Task: estimate the r2SCAN+rVV10 result for AcTl2KBr6 [P21/c].
Answer: number of 3p electrons per potassium atom in filled states 6.0, normalized first moment of the occupied K 3p projected density of states about the VBM -12.11 eV, number of 6s electrons per thallium atom in filled states 1.9, normalized first moment of the occupied Tl 6s projected density of states about the VBM -3.29 eV, number of 6p electrons per thallium atom in filled states 0.8 and number of 6d electrons per actinium atom in filled states 1.6

Q: What does SOGGA give for PtSrBa [P4/nmm]?
A: The N(E) within ~0.2 eV of E_F is 0.615 states/eV per atom, the single-crystal elastic constant C11 is 43.13 GPa, the single-crystal elastic constant C12 is 18.59 GPa, the single-crystal elastic constant C13 is 29.57 GPa, the single-crystal elastic constant C33 is 57.81 GPa and the single-crystal elastic constant C44 is -4.36 GPa.

Q: What does r2SCAN give for Zn3IrRh2Zr3 [P-62m]?
A: The unscreened Drude plasma energy is 3.36 eV, the minimum unscreened plasma energy over polarizations is 2.78 eV, the lowest plasmon energy is 14.87 eV, the absorptance averaged over the solar spectrum in the opaque limit is 41 %, the T_lum (film thickness 10 nm) is 24 % and the width of the energy range where the principal components of Re ε differ in sign is 0.00 eV.

Q: What does r2SCAN give for InYb2 [Pnma]?
A: The number of 5d electrons per ytterbium atom in filled states is 1.6, the centre of gravity of the occupied Yb 5d states with respect to the Fermi energy is -2.02 eV, the number of 4f electrons per ytterbium atom in filled states is 13.8, the centre of gravity of the occupied Yb 4f states with respect to the Fermi energy is -0.33 eV, the number of 5s electrons per indium atom in filled states is 1.0 and the centre of gravity of the occupied In 5s states with respect to the Fermi energy is -5.55 eV.